MgGeTi2O6 (R3) / DFT-PBEsol / cell volume V (hexagonal axes) 326.2 Å³ / number of atoms in the cell 30
C15 ZrMo2 / PET-OMat-S (machine-learned potential) / cell volume V (24 atoms) 441.3 Å³ / volume per atom 18.39 Å³